## Sr₄Li₃CsCl₁₂ in No. 204
r2SCAN+rVV10 results
E_f: -2.55 eV atom⁻¹

## Fe3Si in Fm-3m
PBE+D3 results
E_f: -0.39 eV atom⁻¹
expt.: formation enthalpy -94.13 kJ/mol

## PbTa₂ in No. 139
PET-MAD-S 1.6 (machine-learned potential) results
E_f: 0.34 eV atom⁻¹

## wolframite-type MnMoO4 in P2/c
DFT-r2SCAN results
E_f: -2.21 eV atom⁻¹
expt.: MnMoO4 (C2/m): formation enthalpy -284.8 kcal/mol (298 K, solution calorimetry)

## La₄AsN₂Te₂ in No. 12
r2SCAN+rVV10 results
E_f: -1.74 eV atom⁻¹

## GaInAs₂ in No. 156
PET-OMat-S (machine-learned potential) results
E_f: -0.25 eV atom⁻¹

## Rh₂NiSe₄ in No. 12
DFT-r2SCAN results
E_f: -0.43 eV atom⁻¹

## Ti2VGe in P4/mmm
DFT-r2SCAN results
E_f: -0.39 eV atom⁻¹

## Sb₂XeF₁₂ in No. 4
r2SCAN+rVV10 results
E_f: -2.11 eV atom⁻¹

## U₃PbCs₄O₁₂ in No. 229
DFT-r2SCAN results
E_f: -2.78 eV atom⁻¹

## AgRb₄I₅ in No. 79
r2SCAN+rVV10 results
E_f: -1.38 eV atom⁻¹

## CuFe₂F₈·2H₂O in No. 15
r2SCAN+U results
E_f: -1.97 eV atom⁻¹

## Mg4GaSn in P4/mmm
rVV10 results
E_f: -0.11 eV atom⁻¹

## Zr3NbSe8 in R-3m
r2SCAN+rVV10 results
E_f: -1.38 eV atom⁻¹

## MoZr₄Si₃ in No. 140
DFT-PBEsol results
E_f: -0.87 eV atom⁻¹

## SnPb₈Cs₄ in No. 107
r2SCAN+rVV10 results
E_f: -0.29 eV atom⁻¹